At the PBEsol level, PbAs2O6 (space group P-31m) (in the HgAs2O6 lattice) shows a mean distance to the nearest neighbour of 1.902 Å and a mean distance from the Pb site to its 6 nearest neighbours of 2.414 Å.
According to PBEsol, GeO2 (space group P42/mnm) (in the RuO2 lattice) has a mean distance to the nearest neighbour of 1.937 Å and a mean distance from the Ge site to its 6 nearest neighbours of 1.960 Å.
At the r2SCAN level, Pb2ZnSe2Te (space group I4/mmm) (in the Pb2SnSe2Te lattice) shows a mean distance to the nearest neighbour of 2.788 Å and a mean distance from the Zn site to its 6 nearest neighbours of 2.940 Å.
According to PBEsol, AuAl2 (space group Fm-3m) (in the AuIn2 lattice) has a mean distance to the nearest neighbour of 2.829 Å and a mean distance from the Al site to its 4 nearest neighbours of 2.829 Å.
According to PBEsol, InAlN2 (space group Pmc21) (on the lattice of GaAlN2) has a mean distance to the nearest neighbour of 1.861 Å and a mean distance from the In site to its 4 nearest neighbours of 2.046 Å.
At the PBEsol level, Mo3Ru2Al (space group P4/mmm) (in the Ta3Ru2Al lattice) shows a mean distance to the nearest neighbour of 2.729 Å and a mean distance from the Mo site to its 12 nearest neighbours of 2.840 Å.
According to PBEsol, B1 SrSe (under +2.25% shear between [001] and [110]) has a mean distance to the nearest neighbour of 3.098 Å, a shortest distance from Sr to its first shell of neighbours of 3.098 Å and a longest distance from Sr to its first shell of neighbours of 3.098 Å.
At the PBEsol level, MgPd (space group Pm-3m) (in the MgAu lattice) shows a mean distance to the nearest neighbour of 2.822 Å and a mean distance from the Pd site to its 8 nearest neighbours of 2.822 Å.
At the r2SCAN level, NbWSi4(100) surface (space group Cmmm) (d_slab = 6.9 Å) shows a mean distance to the nearest neighbour of 2.563 Å, a distance between the film's outermost nuclei of 4.736 Å and a shortest distance between two atoms of 2.499 Å.
According to r2SCAN, B1 PbS (biaxially strained by +3.6% in the (001) plane, cell otherwise fixed) has a mean distance to the nearest neighbour of 2.987 Å, a shortest distance from S to its first shell of neighbours of 2.987 Å and a longest distance from S to its first shell of neighbours of 3.095 Å.
According to LDA, the (001) surface of LiZn (space group Fd-3m) (5.9 Å film) has a mean distance to the nearest neighbour of 2.543 Å, a distance between the film's outermost nuclei of 5.085 Å and a shortest distance between two atoms of 2.472 Å.
According to r2SCAN, Li2ICl (space group P4/mmm) (remark: doubtful) has a mean distance to the nearest neighbour of 2.775 Å.
According to PBEsol, CaSn (space group Cmcm) (in the BaSn lattice) has a mean distance to the nearest neighbour of 3.306 Å and a mean distance from the Ca site to its 15 nearest neighbours of 4.069 Å.
At the PBEsol level, HfMoN2(11-20) surface (space group P-6m2) (d_slab = 4.4 Å) shows a mean distance to the nearest neighbour of 2.083 Å, a distance between the film's outermost nuclei of 2.962 Å and a shortest distance between two atoms of 2.020 Å.
At the PBE level, the (100) surface of TaNbO5 (space group Pmn21) (5.8 Å film) shows a mean distance to the nearest neighbour of 1.876 Å, a distance between the film's outermost nuclei of 5.160 Å and a shortest distance between two atoms of 1.802 Å.
At the PBEsol level, LiBaF3 (space group Pm-3m) (+3% axial strain along [001] at fixed cross-section) shows a mean distance to the nearest neighbour of 2.153 Å, a shortest distance from F to its first shell of neighbours of 1.977 Å and a longest distance from F to its first shell of neighbours of 2.037 Å.
According to PBEsol, L10 TiAl (+2% axial strain along [110] at fixed cross-section) has a mean distance to the nearest neighbour of 2.822 Å, a shortest distance from Al to its first shell of neighbours of 2.822 Å and a longest distance from Al to its first shell of neighbours of 2.854 Å.
According to PBEsol, GaAl2N3 (space group I4/mmm) (biaxially strained by -2.25% in the (100) plane, cell otherwise fixed) has a mean distance to the nearest neighbour of 1.990 Å, a shortest distance from Ga to its first shell of neighbours of 2.032 Å and a longest distance from Ga to its first shell of neighbours of 2.043 Å.
At the rev-vdW-DF2 level, WSSe (space group P2/m) (in the CrSSe lattice) shows a mean distance to the nearest neighbour of 2.451 Å and a mean distance from the W site to its 6 nearest neighbours of 2.476 Å.
According to PBEsol, ScYAl2N4 (space group R3m) (in the ScInAl2N4 lattice) has a mean distance to the nearest neighbour of 2.135 Å and a mean distance from the Y site to its 6 nearest neighbours of 2.296 Å.
At the PBEsol level, Li2Se (space group Fm-3m) (on the lattice of Li2S) shows a mean distance to the nearest neighbour of 2.449 Å and a mean distance from the Se site to its 8 nearest neighbours of 2.449 Å.
According to r2SCAN, InGaSbP3 (space group P3m1) (on the lattice of InGaAlP3) has a mean distance to the nearest neighbour of 2.379 Å and a mean distance from the Sb site to its 4 nearest neighbours of 2.557 Å.
According to PBEsol, cubic ZnS (+1.5% axial strain along [111] at fixed cross-section) has a mean distance to the nearest neighbour of 2.327 Å, a shortest distance from Zn to its first shell of neighbours of 2.327 Å and a longest distance from Zn to its first shell of neighbours of 2.335 Å.
According to PBE, MnZnTi2O6 (space group R3) (under +0.75% shear between [1-100] and [11-20]) has a mean distance to the nearest neighbour of 1.929 Å, a shortest distance from Ti to its first shell of neighbours of 1.887 Å and a longest distance from Ti to its first shell of neighbours of 2.121 Å.
According to PBEsol, L12 Ag3Au (space group Pm-3m) (in the Ag3In lattice) has a mean distance to the nearest neighbour of 2.927 Å and a mean distance from the Au site to its 12 nearest neighbours of 2.927 Å.
According to PBEsol, beta-Sn (space group I41/amd) (biaxially strained by +2% in the (001) plane, cell otherwise fixed) has a mean distance to the nearest neighbour of 3.076 Å, a shortest distance from Sn to its first shell of neighbours of 3.076 Å and a longest distance from Sn to its first shell of neighbours of 3.162 Å.
According to PBEsol, FePI (space group Pmn21) (in the FeAsI lattice) has a mean distance to the nearest neighbour of 2.389 Å and a mean distance from the P site to its 3 nearest neighbours of 2.285 Å.
At the r2SCAN level, HfNiSn half-Heusler(110) surface (d_slab = 4.3 Å) shows a mean distance to the nearest neighbour of 2.464 Å, a distance between the film's outermost nuclei of 2.576 Å and a shortest distance between two atoms of 2.355 Å.
According to PBEsol, ZrLi (space group Pm-3m) (on the lattice of ZrRu) has a mean distance to the nearest neighbour of 2.799 Å and a mean distance from the Li site to its 8 nearest neighbours of 2.799 Å.
According to PBEsol, sphalerite-type CdSe (biaxially strained by +2.4% in the (111) plane, cell otherwise fixed) has a mean distance to the nearest neighbour of 2.669 Å, a shortest distance from Cd to its first shell of neighbours of 2.669 Å and a longest distance from Cd to its first shell of neighbours of 2.683 Å.
At the r2SCAN level, the (10-11) surface of AlB2-type NbB2 (space group P6/mmm) (12.5 Å film) shows a mean distance to the nearest neighbour of 1.972 Å, a distance between the film's outermost nuclei of 11.04 Å and a shortest distance between two atoms of 1.702 Å.
According to PBEsol, the (001) surface of rock-salt PbTe (space group Fm-3m) (19.3 Å film) has a mean distance to the nearest neighbour of 3.096 Å, a distance between the film's outermost nuclei of 16.18 Å and a shortest distance between two atoms of 3.044 Å.